Calculated properties

| compound | space group | functional | result |
|---|---|---|---|
| Sr2GaSnN | P21/m, no. 11 | r2SCAN+rVV10 | energy of formation -0.81 eV per atom |
| Y3SBr7 | P3m1, no. 156 | r2SCAN+rVV10 | hole mass (in the ab plane) 5.2 m_e; hole mass (along c) 0.87 m_e |
| spinel ZnGa2O4 | Fd-3m | DFT (r2SCAN) | net moment 0.00 μB per atom |
| Fe3CrSn2(PO4)6 | R3, no. 146 | r2SCAN+U | bulk modulus 110 GPa |